Q: What does r²SCAN+rVV10 give for SrRhBi (Pnma)?
A: The ΔE_hull is 72 meV per atom, the cohesive energy (E_coh) is 4.05 eV/atom, the DOS at EF is 0.58 per eV per atom, the unenhanced Sommerfeld coefficient γ is 4.08 mJ/(mol K²), the volumetric mass density is 8.93 g cm⁻³ and the formation energy with SOC is -0.585 eV/atom.